First-principles data

With DFT-PBEsol, we obtain for Mo1 Nb1 Si1 Ti1 [P4mm, no. 99] (using the TiNbMoGa cell parameters) a resistivity times mean free path, ρλ (in the basal plane) of 10.29 10⁻¹⁶ Ω m² and a resistivity times mean free path, ρλ (along c) of 13.15 10⁻¹⁶ Ω m².

With r²SCAN+rVV10, we obtain for a small hole polaron in ordered Sr0.5Ca0.5Te0.5Se0.5 [R3m, no. 160] (remark: no self-trapped carrier was found) a trapping energy of 0.00 eV.

Calculations on rock-salt HfN [Fm-3m, no. 225] (+5.4% shear deformation between [001] and [110]) with DFT (LDA) yield a lowest optical phonon at the zone centre (negative if imaginary) of 520.5 cm⁻¹.

With r²SCAN shifted to the HSE06 gap, we obtain for Am1 O8 V2 Y1 [I-4m2, no. 119] a refractive index at long wavelengths of 2.02, an electronic permittivity of 4.09, a refractive index at 589 nm of 2.08, a birefringence at long wavelengths of 0.153, a birefringence at 589 nm of 0.168 and a Abbe number of 24.

With DFT-r2SCAN, we obtain for Au6 Ca3 Zn5 [Pmmn, no. 59] a states at the Fermi level per eV per atom of its element (Ca 3d) of 0.44, a states at the Fermi level per eV per atom of its element (Au 5d) of 0.057 and a states at the Fermi level per eV per atom of its element (Zn 3d) of 0.005.

Calculations on Ga2 Pd1 Y5 [Pbam, no. 55] with DFT-r2SCAN yield a colour CIELAB (L*) of 77, a colour CIELAB (a*) of 2, a colour CIELAB (b*) of 7 and a colour CIELAB (C*) of 7.

With r²SCAN+rVV10, we obtain for La2GeTe [R-3m] a states at the Fermi level per eV per atom of its element (La 5d) of 0.069, a states at the Fermi level per eV per atom of its element (La 4f) of 0.018, a states at the Fermi level per eV per atom of its element (Ge 4s) of 0.00, a states at the Fermi level per eV per atom of its element (Ge 4p) of 0.12, a states at the Fermi level per eV per atom of its element (Te 5s) of 0.00 and a states at the Fermi level per eV per atom of its element (Te 5p) of 0.037.

Calculations on In1 Pt2 Sr2 [C2/c, no. 15] with DFT-r2SCAN yield a field gradient Vzz (Sr) of 5.94 ×10²¹ V/m², a field gradient's asymmetry (Sr) of 0.98, a quadrupole coupling size (Sr) of 43.8 MHz, a highest NQR line (Sr) of 6.69 MHz, a field gradient Vzz (In) of -6.06 ×10²¹ V/m² and a field gradient's asymmetry (In) of 0.09.

Calculations on Co3 Cr1 Sb4 [P-3m1, no. 164] (↑↑↓) with DFT-PBEsol yield a density of states within about 0.4 eV of the Fermi level of 0.736 states/eV per atom, a spin polarisation near the Fermi level of 0.19 %, a largest spin moment on one atom of 2.689 μB and an energy relative to the parallel start of 115.3 meV per Cr atom.

With r²SCAN+rVV10, we obtain for Br6 Cs1 Pa1 Rb1 [P-31c, no. 163] a volume of 42.1 Å³/atom.

With r²SCAN+rVV10, we obtain for At1 F1 Ra1 [P4/nmm, no. 129] an electrons per atom (filled shells, At 6p) of 5.7, a band centre from the valence band top (filled shells, At 6p) of -0.94 eV, an electrons per atom (filled shells, F 2p) of 5.8 and a band centre from the valence band top (filled shells, F 2p) of -3.82 eV.

With DFT-r2SCAN, we obtain for Al2 S2 Se2 Zn1 [C2, no. 5] (for T = 600 K) a frequency below which heat is carried in 100 nm grains (50%) of 56 cm-1 and a frequency below which heat is carried in 100 nm grains (90%) of 112 cm-1.